Simulation summary

Si2SeS3 (space group No. 8) was studied in r²SCAN+rVV10, where its dν/dP of the highest-wavenumber mode equals 4.0 cm-1/GPa, its Gruneisen parameter of the highest phonon mode equals 0.08, its lowest Grüneisen parameter among modes from 50 cm-1 upward equals -0.12 and its B equals 12 GPa.

anti-bixbyite Mg3N2 was studied in r2SCAN, where its dν/dP of the highest-wavenumber mode equals 6.2 cm-1/GPa, its Gruneisen parameter of the highest phonon mode equals 1.19, its lowest Grüneisen parameter among modes from 50 cm-1 upward equals 0.15 and its B equals 119 GPa.

BaBi2O4 (space group No. 12) was studied in r²SCAN+rVV10, where its dν/dP of the highest-wavenumber mode equals -0.1 cm-1/GPa, its Gruneisen parameter of the highest phonon mode equals 0.00, its lowest Grüneisen parameter among modes from 50 cm-1 upward equals -0.5 and its B equals 25 GPa.

LaRh3Ga2 (space group No. 191) was studied in r2SCAN, where its dν/dP of the highest-wavenumber mode equals 4.0 cm-1/GPa, its Gruneisen parameter of the highest phonon mode equals 2.15, its lowest Grüneisen parameter among modes from 50 cm-1 upward equals -2.0 and its B equals 151 GPa.